When VRh3 (space group Pm-3m) is calculated with GGA-PBEsol, the cell volume V (Z = 1) is 52.97 Å³ and the volume per atom is 13.24 Å³.

We ran GGA-PBEsol on Fe2O3 (space group R-3c) and found that its cell volume V (hexagonal axes) is 254.0 Å³ and its number of atoms in the cell is 30.

When YFe(BO3)2 (space group R-3) is calculated with HSE, the cell volume V (hexagonal axes) is 310.5 Å³, the number of formula units Z is 3 and the volume per atom is 10.35 Å³.

We ran r2SCAN+D4 on AgKH2 (space group R3m) and found that its cell volume V (hexagonal axes, 12 atoms) is 168.3 Å³.

When HfTi3Ge2 (space group Fmm2) is calculated with PET-OMat-S (machine-learned potential), the cell volume V is 413.1 Å³ and the number of atoms in the cell is 24.

We ran r²SCAN on CaMgAu2Al2 (space group P-3m1) and found that its cell volume V (6 atoms) is 121.5 Å³ and its volume per atom is 20.25 Å³.

When Ti2Co3Al (space group P4/mmm) is calculated with AM05, the cell volume V is 73.34 Å³ and the number of formula units Z is 1.

When La2NiOsSi6 (space group Amm2) is calculated with GGA-PBEsol, the cell volume V is 344.6 Å³ and the number of atoms in the cell is 20.

When S (space group I4/mmm) is calculated with r2SCAN+D3(BJ), the cell volume V (4 atoms) is 88.22 Å³ and the volume per atom is 22.05 Å³.

When PdHf8Ge3AsTe8 (space group R-3m) is calculated with r²SCAN, the cell volume V (hexagonal axes, Z = 3) is 1569 Å³.

We ran PBE+U on NaPtVF6 (space group P4_2nm) and found that its cell volume V is 252.4 Å³ and its number of formula units Z is 2.

We ran r²SCAN on CoNiGe (space group Pmc21) and found that its cell volume V is 135.9 Å³ and its number of atoms in the cell is 12.